First-principles data

LiSrAsO₄ [I4̄] by DFT (r2SCAN) → unit cell volume (14 atoms) 190.8 Å³
WZnAl₂ [I4̄m2] by DFT-PBEsol → unit cell volume (Z = 2) 115.2 Å³, volume per atom 14.40 Å³